PdPt2Sb2 (R-3m); HISS; unit-cell volume (hexagonal axes): 293.6 Å³; number of formula units Z: 3
WNi3Rh4 (Pmma, #51); r²SCAN; conventional cell volume (16 atoms): 205.9 Å³; volume per atom: 12.87 Å³
pseudo-hollandite TlCr5Se8; revPBE+D3 (remark: D3 may have made this false); volume of the unit cell: 586.9 Å³; number of atoms in the cell: 28
Sr2BC2N2(CN) (Cm, #8); r²SCAN+rVV10; unit-cell volume (18 atoms): 282.1 Å³
LiAlS2 (lithium aluminum disulfide) (I-42d, #122); HSEsol; conventional cell volume: 309.5 Å³; number of formula units Z: 4; volume per atom: 19.35 Å³
AgGaSn (Imm2, #44); r²SCAN; volume of the conventional unit cell: 260.9 Å³; number of formula units Z: 4
CaYCo2Si (Imm2, #44); MACE-MPA-0 (machine-learned potential) (remark: doubtful: it relaxed to a cell whose proportions differ from the given one's by over 8%); unit cell volume: 177.7 Å³; number of atoms in the cell: 10
hexagonal trisodium bismuthide (P6_3/mmc, #194); LDA; volume of the conventional unit cell (8 atoms): 230.4 Å³
ScNb3O9 (C2/c, #15); r²SCAN; conventional cell volume: 945.9 Å³; number of atoms in the cell: 52
MgCoNi2C (P4/mmm, #123); r²SCAN; unit cell volume (5 atoms): 53.37 Å³
MgNiPBr (Pmm2, #25); MACE-MPA-0 (machine-learned potential) (remark: doubtful: it relaxed to a cell whose proportions differ from the given one's by over 8%); unit cell volume: 90.61 Å³; number of atoms in the cell: 4; volume per atom: 22.65 Å³
Al3PAs2 (Imm2, #44); PBE; unit-cell volume: 271.9 Å³; number of atoms in the cell: 12; volume per atom: 22.65 Å³
InAl2 (I4/mmm, #139); r²SCAN; cell volume V: 115.7 Å³; number of atoms in the cell: 6
Ni3Ag6Sn2Bi (P3m1, #156); r²SCAN; volume of the unit cell: 211.0 Å³; number of formula units Z: 1
KUVO6 (P21/c); r²SCAN+rVV10; unit-cell volume: 551.9 Å³; number of atoms in the cell: 36; volume per atom: 15.33 Å³
ZnHg4SSeTe3 (Cm, #8); optPBE-vdW; cell volume V: 644.4 Å³; number of atoms in the cell: 20
ZrSe2 (zirconium(IV) selenide) (R-3m, #166); HSE06+D3(BJ); unit cell volume (hexagonal axes, Z = 9): 648.4 Å³
Cu3WO6 (R-3, #148); r²SCAN+U; unit cell volume (hexagonal axes): 630.6 Å³; number of formula units Z: 6
Ba2Bi2O5 (P4/mmm); r²SCAN; unit-cell volume (9 atoms): 162.5 Å³
Sc6SiTe4S (C2/m); OFR2; unit-cell volume: 549.2 Å³; number of atoms in the cell: 24
Pb2SnSe2Te (Imm2, #44); PET-OMat-S (machine-learned potential); unit cell volume: 374.7 Å³; number of atoms in the cell: 12; volume per atom: 31.22 Å³
RbBr2Cl (P4/mmm, #123); r²SCAN; volume of the unit cell (Z = 1): 172.6 Å³; volume per atom: 43.15 Å³
NaBaTaReO6 (F-43m, #216); HSE06; unit cell volume: 508.4 Å³; number of atoms in the cell: 40; volume per atom: 12.71 Å³
Zn8TeSe7 (F-43m, #216); r²SCAN; unit cell volume: 1501 Å³; number of formula units Z: 4